Calculated properties

formula & symmetry & case & method & remark & result \\
\hline
Na$_{3}$Tm$_{2}$InSe$_{6}$ & C2/m & N substitutional on Se (N$_{Se}$), site 4i at 0.25 0 0.73 & r2SCAN+rVV10 with HSE06 band edges & 4f levels left out & charge-state transition level (0/−) referenced to the VBM 0.43 eV; charge-state transition level (0/−) under the CBM 1.77 eV \\
antimony trisulfide & C2/m & Mg substitutional on Sb (Mg$_{Sb}$), site 4i at 0.13 0 0.49 & HSE06 & - & charge-state transition level (+/−) referenced to the VBM 0.22 eV; charge-state transition level (+/−) under the CBM 1.39 eV \\
Cu$_{2}$ZnSnSe$_{3}$S & P1 & F substitutional on Se (F$_{Se}$), site 1a at 0.16 0.64 0.78 & r2SCAN with HSE06 band edges & further charges may be stable & charge-state transition level (+/−) referenced to the VBM 0.61 eV; charge-state transition level (+/−) under the CBM 0.30 eV \\
double perovskite Ba$_{2}$ScTaO$_{6}$ & - & Ti substitutional on Ta (Ti$_{Ta}$) & HSE06 & - & charge-state transition level (+/−) referenced to the VBM 0.77 eV; charge-state transition level (+/−) under the CBM 3.89 eV; charge-state transition level (−/2−) referenced to the VBM 4.58 eV; charge-state transition level (−/2−) under the CBM 0.08 eV \\
Ag2Ti4O9 & C2/m & interstitial H & HSE06 & - & charge-state transition level (+/0) referenced to the VBM 2.42 eV; charge-state transition level (+/0) under the CBM 0.76 eV; charge-state transition level (0/−) referenced to the VBM 3.04 eV; charge-state transition level (0/−) under the CBM 0.13 eV \\
rhombohedral barium titanate & R3m & K substitutional on Ba (K$_{Ba}$) & DD-RSH-CAM & - & charge-state transition level (0/−) referenced to the VBM 1.33 eV; charge-state transition level (0/−) under the CBM 3.89 eV \\
MgPdPt2O6 & Cmmm & F on O's site, site 4j at 0 0.15 0.5 & r2SCAN with HSE06 band edges & further charges may be stable & charge-state transition level (+/0) referenced to the VBM 1.37 eV; charge-state transition level (+/0) under the CBM 0.80 eV \\
stibioclaudetite (SbAsO$_{3}$) & - & As self-interstitial (As$_{i}$) & r2SCAN+rVV10 with HSE06 band edges & further charges may be stable & charge-state transition level (3+/+) referenced to the VBM 1.79 eV; charge-state transition level (3+/+) under the CBM 2.70 eV; charge-state transition level (+/0) referenced to the VBM 1.93 eV; charge-state transition level (+/0) under the CBM 2.57 eV; charge-state transition level (0/−) referenced to the VBM 2.85 eV; charge-state transition level (0/−) under the CBM 1.65 eV \\
ordered Hf$_{0.5}$Zr$_{0.5}$O$_{2}$ & Pc & Ti substitutional on Hf paired with a Sc substitutional on Hf (Ti$_{Hf}$–Sc$_{Hf}$), an ordered alloy & r²SCAN & the host may rearrange around Sc_Hf–Ti_Hf(+1); the host may rearrange around Sc_Hf–Ti_Hf(+2) & charge-state transition level (2+/+) referenced to the VBM -0.21 eV \\
Mg$_{2}$SiSe$_{4}$ & Pnma & antisite Si on the Se sublattice (Si$_{Se}$), site 8d at 0.17 0.52 0.25 & r2SCAN with HSE06 band edges & further charges may be stable & charge-state transition level (0/−) referenced to the VBM 1.89 eV; charge-state transition level (0/−) under the CBM 1.18 eV; charge-state transition level (−/2−) referenced to the VBM 2.58 eV; charge-state transition level (−/2−) under the CBM 0.48 eV \\
AgBi2InS5 & Cmc21 & Bi on Ag's site & r2SCAN with HSE06 band edges & - & charge-state transition level (2+/2−) referenced to the VBM 1.47 eV; charge-state transition level (2+/2−) under the CBM 0.39 eV; charge-state transition level (2−/4−) referenced to the VBM 1.63 eV; charge-state transition level (2−/4−) under the CBM 0.24 eV \\
2H-MoS2 & P63/mmc & As on S's site & r2SCAN+rVV10 with HSE06 band edges & - & charge-state transition level (0/−) referenced to the VBM 0.09 eV \\
Mg3TeO6 & R-3 & interstitial H & HSE06 & - & charge-state transition level (+/−) referenced to the VBM 4.23 eV; charge-state transition level (+/−) under the CBM 0.87 eV \\
TiGeO4 & P21/c & O vacancy, site 4e at 0.35 0.7 0.66 & HSE06 & further charges may be stable & charge-state transition level (2+/+) referenced to the VBM 3.04 eV; charge-state transition level (2+/+) under the CBM 0.19 eV; charge-state transition level (+/0) referenced to the VBM 3.04 eV; charge-state transition level (+/0) under the CBM 0.18 eV \\
La2TiO5 & Pnma & Ti on La's site, site 4c at 0.1 0.25 0.22 & HSE06 & - & charge-state transition level (+/0) referenced to the VBM 3.47 eV; charge-state transition level (+/0) under the CBM 1.66 eV; charge-state transition level (0/−) referenced to the VBM 4.90 eV \\
BaAgSb & P6$_{3}$/mmc & K substitutional on Ba (K$_{Ba}$) & r2SCAN+rVV10 with HSE06 band edges & Its formation energy is below zero at every Fermi level, so either the crystal takes up this defect in bulk, or a competing phase that would limit it isn't listed & charge-state transition level (0/−) referenced to the VBM 0.01 eV; charge-state transition level (0/−) under the CBM 0.50 eV \\
ordered Sr$_{2.5}$Ca$_{0.5}$AlO$_{4}$F & Fmm2 & Ca-site vacancy (V$_{Ca}$) & r2SCAN with HSE06 band edges & - & charge-state transition level (−/2−) referenced to the VBM 1.48 eV; charge-state transition level (−/2−) under the CBM 4.52 eV \\
ordered Sc$_{0.125}$Al$_{0.875}$N & Cm & Al self-interstitial (Al$_{i}$) & HSE06 & - & charge-state transition level (+/0) referenced to the VBM 4.35 eV; charge-state transition level (+/0) under the CBM 1.03 eV \\
ordered CdTe$_{0.75}$S$_{0.25}$ & Pmm2 & Te-site vacancy (V$_{Te}$), site 1c at 0.5 0 0.27 & HSE06 & further charges may be stable & charge-state transition level (2+/0) referenced to the VBM 1.02 eV; charge-state transition level (2+/0) under the CBM 0.33 eV \\
Tl$_{2}$GeSe$_{3}$ & P$\bar{1}$ & Ge-site vacancy (V$_{Ge}$) & HSE06 & further charges may be stable & charge-state transition level (2+/0) referenced to the VBM 0.20 eV; charge-state transition level (2+/0) under the CBM 1.39 eV; charge-state transition level (0/2−) referenced to the VBM 1.01 eV; charge-state transition level (0/2−) under the CBM 0.59 eV; charge-state transition level (2−/4−) referenced to the VBM 1.30 eV; charge-state transition level (2−/4−) under the CBM 0.29 eV \\
Na$_{2}$BeSiO$_{4}$ & P2$_{1}$/c & O-site vacancy (V$_{O}$), site 4e at 0.06 0.24 0.38 & r2SCAN with HSE06 band edges & further charges may be stable & charge-state transition level (2+/+) referenced to the VBM 2.77 eV; charge-state transition level (2+/+) under the CBM 3.76 eV; charge-state transition level (+/0) referenced to the VBM 3.07 eV; charge-state transition level (+/0) under the CBM 3.46 eV \\
Zn3BeTe4 & P-43m & Al on Zn's site & HSE06 & - & charge-state transition level (+/−) referenced to the VBM 2.34 eV; charge-state transition level (+/−) under the CBM 0.44 eV \\
wollastonite (calcium metasilicate) & P$\bar{1}$ & O self-interstitial (O$_{i}$) & DD-RSH-CAM & - & charge-state transition level (2+/+) referenced to the VBM 1.93 eV; charge-state transition level (2+/+) under the CBM 7.13 eV; charge-state transition level (+/0) referenced to the VBM 2.88 eV; charge-state transition level (+/0) under the CBM 6.18 eV; charge-state transition level (0/2−) referenced to the VBM 5.07 eV; charge-state transition level (0/2−) under the CBM 3.98 eV \\
monoclinic zirconia & - & F in an interstitial position paired with a N substitutional on O (F$_{i}$–N$_{O}$) & PBE0 & N_O–F_i(+3) can rearrange into a lower defect; the host may rearrange around N_O–F_i(+3); N_O–F_i(0) can rearrange into a lower defect; N_O–F_i can rearrange into a lower defect & charge-state transition level (3+/0) referenced to the VBM 2.32 eV \\